Computed values

- gamma-titanium aluminide (P4/mmm): PBEsol unit cell volume 31.55 Å³, number of formula units Z 1
- tetragonal Nb1 O4 Ru1 (P-42<sub>1</sub>m): MACE-MPA-0 (machine-learned potential) conventional cell volume (Z = 2) 138.5 Å³
- HoGa (Cmcm): r2SCAN unit cell volume 186.1 Å³, number of atoms in the cell 8, volume per atom 23.26 Å³
- monoclinic Al1 Ga1 In1 N5 Sc2 (Cm): LDA unit-cell volume 207.3 Å³, number of formula units Z 2, volume per atom 10.37 Å³
- frankdicksonite (barium fluoride): r2SCAN volume of the unit cell (Z = 4) 237.7 Å³
- rhombohedral S1 Se1 W1 (R3m): r2SCAN+D3(BJ) unit cell volume (hexagonal axes) 172.4 Å³, number of formula units Z 3
- monoclinic C4 Ta1 Ti3 (C2/m): rev-vdW-DF2 unit-cell volume 165.9 Å³, number of atoms in the cell 16
- hexagonal manganese disulfide (MnS<sub>2</sub>) (P6<sub>3</sub>mc): rev-vdW-DF2 cell volume V 104.4 Å³, number of atoms in the cell 6
- triclinic Au4 S6 Se1 Te1 (P1): PET-OMat-S (machine-learned potential) (remark: doubtful: it relaxed to a cell whose proportions differ from the given one's by over 8%) unit cell volume 329.7 Å³, number of formula units Z 1
- BaSrGa2Sn2 (P4mm): PBEsol unit cell volume 177.9 Å³, number of formula units Z 1
- orthorhombic Ge1 Hf1 O8 Si1 Sn1 (Pmmm): PBE conventional cell volume 131.3 Å³, number of formula units Z 1
- orthorhombic Cs4 Ni1 P3 Pd1 Sb1 (Imm2): r2SCAN unit cell volume 1344 Å³, number of atoms in the cell 40